{"compound": "LaGdTl₆", "space_group": "P4/mmm, #123", "method": "r²SCAN", "energy above the hull (EAH) [meV per atom]": 0.0, "cohesive energy [eV atom⁻¹]": 2.92, "density of states at the Fermi level [per eV per atom]": 0.51, "bare Sommerfeld coefficient [mJ/(mol K²)]": 9.68, "density [g/cm³]": 11.39, "energy of formation including the spin-orbit interaction [eV atom⁻¹]": -0.408}